First-principles data

DFT-HSE06 run on VRuGa [P63/mmc] finished: calculated band gap = 0.0 eV
r2SCAN + spin-orbit coupling run on MgV2Ir3Sb3 [Cc] finished: valence spin splitting = 57 meV, conduction spin splitting = 0.00 meV, conduction spin splitting coefficient α = 0.05 eV Å
DFT-r2SCAN run on La2Co2SnC [Immm] finished: states at the Fermi level per eV per atom of its element (La 5d) = 1.02, states at the Fermi level per eV per atom of its element (La 4f) = 0.085, states at the Fermi level per eV per atom of its element (Co 3d) = 0.92, states at the Fermi level per eV per atom of its element (Sn 5s) = 0.019, states at the Fermi level per eV per atom of its element (Sn 5p) = 0.35, states at the Fermi level per eV per atom of its element (C 2p) = 0.25
DFT-r2SCAN run on JDF-L1 (Na2TiSi4O11·2H2O) finished: shear modulus = 27.8 GPa, Young's modulus = 70.7 GPa, Poisson ratio = 0.27, density = 2.41 g/cm³, hydrostatic bulk modulus = 48.0 GPa, universal anisotropy index = 1.0
r2SCAN+rVV10 run on Ac3Sb2N [Pnma] finished: net moment = 0.0 μB/atom
DFT-r2SCAN run on Au4 Ca1 Ge2 [C2/m, monoclinic] finished: nearest neighbours (Au–Ge) = 2.54 Å, nearest neighbours (Ca–Au) = 3.19 Å
DFT-r2SCAN run on Cr1 Mo1 Ni2 [I4/mmm, tetragonal] finished: field gradient Vzz (Mo) = -0.33 ×10²¹ V/m², field gradient's asymmetry (Mo) = 0.00, quadrupole coupling size (Mo) = 0.177 MHz, highest NQR line (Mo) = 0.053 MHz, field gradient Vzz (Cr) = -0.23 ×10²¹ V/m², field gradient's asymmetry (Cr) = 0.00
DFT-r2SCAN run on PbSi4C5 [Imm2] finished: energy of formation = 0.1 eV/atom
DFT-HSE06 run on Eu1 Gd1 Li1 Te3 [C2/m, monoclinic] finished: calculated least direct gap = 1.23 eV
r2SCAN with HSE06 band edges run on K2 O3 Ti1 [Cmcm, orthorhombic], vacancy on the O sublattice, site 8e at 0.37 0 0 (remark: further charges may be stable) finished: emission width at 300 K (hole capture at charge +1) = 0.71 eV
r2SCAN+rVV10 run on R-3 CaMgC2O6(21-34) on Pnnm InS(010) finished: work of separation = 0.681 J/m², shortest distance across = 2.17 Å, interface dipole = -0.322 eV
r2SCAN+rVV10 with HSE06 band edges run on Ge1 Rb2 S3 [C2/m, monoclinic], vacancy on the Rb sublattice, site 4i at 0.08 0 0.36 (remark: further charges may be stable) finished: zero phonon line (electron capture at charge 0) = 2.28 eV, relaxation energy (electron capture at charge 0) = 0.82 eV, mean phonon energy (electron capture at charge 0) = 27 meV, lower bound on the Huang Rhys factor (electron capture at charge 0) = 30.6, classical barrier to nonradiative capture (electron capture at charge 0) = 0.66 eV, emission peak if radiative (electron capture at charge 0) = 1.47 eV
DFT-r2SCAN run on amorphous Sc40O60, C substitutional on O, mean over sites, Fermi level at the valence band's top, against graphite and O2 molecules (remark: the same calculation in HSE06 failed its lab check; a learned potential made the glass) finished: formation energy (charge +2) = 3.84 eV, formation energy (charge +1) = 6.05 eV, formation energy (charge 0) = 8.59 eV, formation energy (charge -1) = 11.24 eV, formation energy (charge -2) = 13.75 eV
DFT-r2SCAN run on Au2 Ba8 Pt1 [C2/m, monoclinic] finished: states at Fermi level with spin-orbit coupling = 0.99 per eV per atom
derived from diffusion Monte Carlo on cohesion (with LDA's fixed nodes) and from the RPA on formation and cohesion (on r2SCAN's orbitals) run on Al2 O7 Si2 [C2/c, monoclinic] finished: shortfall of the RPA's cohesive energy = 0.32 eV per atom
r2SCAN+rVV10 run on La3 P1 Sb2 [Fddd, orthorhombic] finished: volume = 32 Å³/atom
r2SCAN shifted to the HSE06 gap run on Bi1 La2 O6 Rh1 [P2_1/c, monoclinic] finished: calculated onset above band gap = 0.15 eV, onset of direct absorption at 10 per μm = 2.96 eV, direct absorption at 589 nm = 0.00 per μm, efficiency of an ideal solar cell 0.5 μm thick by direct absorption = 7.2 %
PET-OMat-S (machine-learned potential) run on O6 Ru1 Sr2 Ti1 [P4/mmm, tetragonal], P4/mmm order with 67% unlike pairs finished: volume = 12 Å³/atom
r2SCAN+U and HSE06 run on Ca1 Mo1 O3 [P2_1/c, monoclinic] finished: static permittivity = 23
r2SCAN with HSE06 band edges run on In4 O9 Sc2 [P-3c1, trigonal] finished: p type limit above valence band = 0.84 eV, n type limit below conduction band = -0.52 eV
DFT-PBEsol run on SnSi3 [R3m], +0.8% biaxial strain in the (0001) plane finished: volume = 24 Å³/atom
DFT-r2SCAN run on RbNbB2O6 [Pmn21] finished: bulk modulus = 49 GPa
r2SCAN+rVV10 run on Al2 Ba1 Cl8 [P2/c, monoclinic] finished: vibrational free energy (50 K) = 35 meV/atom, vibrational free energy (100 K) = 29 meV/atom, vibrational free energy (200 K) = 5 meV/atom, vibrational free energy (298 K) = -28 meV/atom, vibrational free energy (600 K) = -172 meV/atom, vibrational free energy (1000 K) = -422 meV/atom
DFT-r2SCAN run on Ba3PbTa2O9 [P-3m1] finished: density = 7.86 g/cm³, energy above competing phases = 50 meV/atom, cohesive energy = 6.33 eV/atom